Calculated properties

Within r²SCAN, HfNi15Si4 (P4/mmm) is found to have a principal EFG component Vzz at the Hf site of 3.88 ×10²¹ V/m², an electric field gradient asymmetry η at the hafnium nucleus of 0.00, a magnitude of the Hf quadrupole coupling constant of 317 MHz and a highest ν_NQR(Hf) of 67.8 MHz.
Within r²SCAN+rVV10 shifted to the HSE06 gap, triclinic C14H13ClN2PdS (P-1, No. 2) is found to have an index of refraction at 589 nm along a principal axis tilted 25° from a of 1.72, a RI at 589 nm (vibration direction 26° from b) of 2.27 and a refractive index at 40° from [001] at a wavelength of 589 nm of 3.02.
Within r²SCAN, monoclinic AlCrPa (C2/m, No. 12) is found to have a formation energy from the elements of -0.08 eV atom⁻¹.
The (101) surface of tetragonal GaNi2Ti2Sb (I-42d, No. 122) (outermost layer TiSb, subsurface Ni and TiGa and, on the other side, outermost layer Ni, subsurface TiSb, Ni and TiGa) was studied in r²SCAN, where its surface energy γ̄ (mean of top and bottom surfaces) equals 2.01 J m-2, its energy of filled surface states above the top of the valence band equals 0.30 eV and its mean direction-averaged surface stress (tensile positive) equals 1.8 N/m.
orthorhombic WB4 (Immm, No. 71) was studied in WC, where its theoretical E_gap equals 0.00 eV.
orthorhombic Sc2Te (Immm, No. 71) was studied in r²SCAN (remark: metallic, and in good metals electrons carry most of the heat), where its ratio of bulk to shear moduli (K/G) equals 2.17, its longitudinal speed of sound equals 4.70 km s⁻¹, its vt equals 2.51 km s⁻¹, its average sound velocity equals 2.81 km s⁻¹, its characteristic Debye temperature Θ equals 289 K and its minimum lattice thermal conductivity equals 0.65 W/m-K.
rhombohedral YLi2RbCl6 (R-3, No. 148) (sheared by +3.6% between the [0001] and [1-100] axes) was studied in PET-OMAD-S (machine-learned potential), where its strain-induced change in total energy equals 0.616 meV atom⁻¹ and its σ_shear equals 0.194 GPa.
tetragonal Ni2PdPtSi2 (P4mm, No. 99) ([001] axis strained uniaxially by +1.6%) was studied in OFR2, where its mean atomic volume equals 12.6 Å³ per atom.
monoclinic Al3Ag6Mg (P21/m, No. 11) was studied in r²SCAN, where its free-carrier plasma frequency equals 6.11 eV, its rms Fermi velocity ⟨v_F²⟩^(1/2) equals 10.4 ×10⁵ m/s, its ρλ equals 14.3 ×10⁻¹⁶ Ω m², its minimum plasma energy ħω_p equals 5.23 eV, its ħω_p (max) equals 6.65 eV and its resistivity–mean free path product along the best axis equals 12.7 ×10⁻¹⁶ Ω m².
monoclinic CsSb2 (C2/m, No. 12) was studied in r²SCAN+rVV10, where its m*_DOS (electrons) equals 0.79 mₑ, its Nc at 300 K equals 1.7e+19 per cm³, its energy separation between the two lowest conduction bands equals 0.34 eV, its hole eff. mass equals 0.98 mₑ, its density of states effective mass of holes equals 1.2 mₑ and its Nv at 300 K equals 3.3e+19 per cm³.
Within HSE, monoclinic BiLuRb2S4 (P2/m, No. 10) (under 4 GPa pressure) is found to have a theoretical lowest direct band-gap energy E_dir of 3.066 eV.
Within r²SCAN+rVV10 with HSE06 band edges, As on Se's site in Ga2TeSe4 (I4/m) is found to have a number of unpaired electrons in the +1 charge state of 0.00, a number of unpaired electrons in the 0 charge state of 1 and a number of unpaired electrons in the -1 charge state of 0.00.